Computed values

- LiAgGa2Te4 (I-4), at 300 K: r²SCAN+rVV10 heat-carrier mean free path (median) 70 nm, median group velocity vg of the heat carriers 1.4 km/s, median τph (heat carriers) 41 ps
- Fr₂KScBr₆ (Fm3̄m): r²SCAN+rVV10 highest nuclear quadrupole resonance frequency of bromine 39.2 MHz
- C₂H₉Ag₂N₂S₃Sb (Pc): r²SCAN+rVV10 compression modulus 27 GPa
- La₃ZnGe₂ (Pnma): r²SCAN net spin moment 0.2 Bohr magnetons per atom
- CdI2-type SiS2 (P-3m1): PBEsol on HSE06 bands with spin–orbit coupling electron mobility averaged over all directions at room temperature 95.06 cm²/Vs, basal-plane component of the electron mobility tensor at room temperature 137.0 cm²/Vs, electron mobility parallel to c at room temperature 11.11 cm²/Vs, orientation-averaged mobility of holes at room temperature 48.30 cm²/Vs, hole mobility within the (001) plane at room temperature 70.17 cm²/Vs, hole drift mobility μp (∥ c, T = 300 K) 4.573 cm²/Vs
- antimony selenide bromide (SbSeBr) (Pnma): HSE06 theoretical energy gap 1.9 eV; vs expt.: band gap = 1.92 eV (single crystal, photoconductivity spectrum)
- Cd₄MnSeTe₄ (R3m): PET-OMat-S (machine-learned potential) (remark: not the ground state) modulus of rigidity (Hill average) 13.43 GPa, Young's modulus (Voigt–Reuss–Hill average) 35.93 GPa, c11 59.03 GPa, c12 28.54 GPa, c13 23.96 GPa, c33 62.28 GPa
- Cs₂CuFe₃F₁₂ (P1̄): HSE06 maximum absolute local magnetic moment on Fe (atomic-sphere integration) 4.10 Bohr magnetons, maximum absolute local magnetic moment on Cu (atomic-sphere integration) 0.82 Bohr magnetons, maximum absolute local magnetic moment on F (atomic-sphere integration) 0.12 Bohr magnetons
- C₁₂H₁₂CuN₂O₈ (P1̄): r²SCAN+rVV10 density-of-states mass of conduction electrons 17 mₑ, effective density of states in the conduction band at room temperature 1.7e+21 cm⁻³, energy offset of the next same-spin conduction band 0.68 eV, energy of the opposite-spin conduction band minimum above the CBM 0.67 eV, hole density-of-states effective mass 14 mₑ, effective density of states in the valence band at room temperature 1.4e+21 cm⁻³
- C₉H₁₃ClNO₂P (P1̄): r²SCAN+rVV10 elastic modulus c44 8.5 GPa, elastic modulus c55 5.5 GPa, elastic modulus c66 4.4 GPa, elastic modulus c14 0.2 GPa, elastic modulus c15 0.2 GPa, elastic modulus c16 -1.3 GPa
- pyrite-type magnesium ditelluride (Pa3̄), Br_Te: HSE06 (+1/0) CTL above the VBM 0.20 eV, (+1/0) CTL below the CBM 1.62 eV, (0/-1) CTL above the VBM 0.88 eV, (0/-1) CTL below the CBM 0.93 eV
- Li2ZrTeO6 (R3), holes: r²SCAN with spin–orbit coupling maximum power factor divided by relaxation time at room temperature 25 ×10¹⁰ W/(m K² s), maximum power factor divided by relaxation time at 600 K 35 ×10¹⁰ W/(m K² s), maximum power factor divided by relaxation time at 900 K 37 ×10¹⁰ W/(m K² s)
- ordered NiIn₀.₂Al₀.₈ (P4/mmm): r²SCAN E_f -0.6 eV/atom
- GdMgAlSiN₄ (I4̄): HSE06 E_f -1.3 eV/atom
- BaCa5Mg6 (Cmmm): r²SCAN avg. Bader charge (Ba) 0.81 e, avg. Bader charge (Ca) 1.20 e, avg. Bader charge (Mg) -1.13 e
- chalcopyrite copper thiogallate, n-type carriers: r²SCAN with spin–orbit coupling maximum power factor divided by relaxation time at room temperature 1.6 ×10¹⁰ W/(m K² s), maximum power factor divided by relaxation time at 600 K 4.5 ×10¹⁰ W/(m K² s), maximum power factor divided by relaxation time at 900 K 8.5 ×10¹⁰ W/(m K² s)
- graţianite (Bi₂MnS₄): r²SCAN shifted to the HSE06 gap theoretical optical absorption onset relative to Eg 0.41 eV, lowest photon energy with direct absorption coefficient α_dir ≥ 10 μm⁻¹ 2.58 eV, direct-transition absorption coefficient α(589 nm) 0.00 per μm, limiting efficiency of a 0.5-micrometre-thick solar cell based on the direct absorption spectrum 13.6 %
- a-Si₂₁.₄Ti₈.₅B₄.₁O₆₆: r²SCAN+rVV10 (remark: a learned potential made the glass) electronic dielectric constant 2.57, ε(0) 5.20
- PtTeSe/WS₂ vdW heterojunction: r²SCAN+rVV10 E_bind 16.00 meV/Å^2, interlayer distance 3.403 Å, interfacial dipole 0.055 eV
- silver monoiodide (AgI) (P6₃mc): r²SCAN shifted to the HSE06 gap with spin–orbit coupling theoretical optical absorption onset relative to Eg 0.11 eV, lowest photon energy with direct absorption coefficient α_dir ≥ 10 μm⁻¹ 3.71 eV, direct-transition absorption coefficient α(589 nm) 0.00 per μm, limiting efficiency of a 0.5-micrometre-thick solar cell based on the direct absorption spectrum 14.9 %
- SrBi2Nb2O9 (Cmc21), (110) surface, ending in O over Bi, O and NbO, from the bulk band edges: r²SCAN E_vac − E_CBM 4.0 eV
- RbTl₂ZnCl₅ (I4/mcm): r²SCAN+rVV10 formation energy relative to the convex hull 0.0 meV atom⁻¹, cohesive energy per atom 3.11 eV/atom, theoretical density 4.91 g cm⁻³, formation energy with SOC -1.537 eV/atom
- Ba₂Ti₂F₁₁ (P3₂21): r²SCAN+U NN Ti–F separation 1.88 Å, NN Ba–F separation 2.59 Å
- Tl₄Pr₃DyS₈ (R3̄m): r²SCAN+rVV10 average QTAIM atomic volume of Tl 30.4 Å³, average QTAIM atomic volume of Pr 19.8 Å³, average QTAIM atomic volume of Dy 16.1 Å³, average QTAIM atomic volume of S 30.4 Å³
- LaMg₈Ir₄ (I4/mmm): r²SCAN real dielectric function ε1(633 nm) -0.86, imaginary part of the dielectric function at 633 nm 12
- ZrOS (P213), interstitial H: DD-RSH-CAM (+1/-1) CTL above the VBM 3.10 eV, (+1/-1) CTL below the CBM 0.74 eV
- Tl₂CuCdCl₆ (I4/m): r²SCAN+rVV10 shifted to the HSE06 gap theoretical optical absorption onset relative to Eg 0.00 eV, lowest photon energy with direct absorption coefficient α_dir ≥ 10 μm⁻¹ 2.47 eV, direct-transition absorption coefficient α(589 nm) 0.00 per μm, limiting efficiency of a 0.5-micrometre-thick solar cell based on the direct absorption spectrum 18.3 %
- GdRhCl₆ (C2): HSE06 theoretical minimum direct energy gap 3.43 eV
- Cr (110)–PtSi (011) interface: r²SCAN+rVV10 (remark: this method failed its lab check) work of separation 3.38 J/m^2, work of adhesion Wad (at most 2γ_metal) 3.38 J/m^2, θc 85 deg
- copper dinitrate (Cu(NO₃)₂) (P1̄): r²SCAN+rVV10 max. phonon frequency 1528 cm^-1, highest LO phonon frequency at Γ 1524 cm^-1, mean phonon frequency 565 cm^-1, Debye temperature from the first moment of the phonon density of states 1083 K, widest phononic band gap 332 cm^-1, zero-point energy (ZPE) 105.0 meV atom⁻¹
- Cs3La(AsO4)2 (P-3m1): r²SCAN NN As–O separation 1.66 Å, NN La–O separation 2.40 Å, NN Cs–O separation 2.86 Å
- ZrIn₂Al (I4̄m2): r²SCAN main component Vzz of the EFG tensor at Zr -3.13 ×10²¹ V/m², ηQ(Zr) 0.00, modulus of the zirconium nuclear quadrupole coupling e²Qq/h 13.3 MHz, highest nuclear quadrupole resonance frequency of zirconium 4.00 MHz, main component Vzz of the EFG tensor at Al -1.17 ×10²¹ V/m², ηQ(Al) 0.00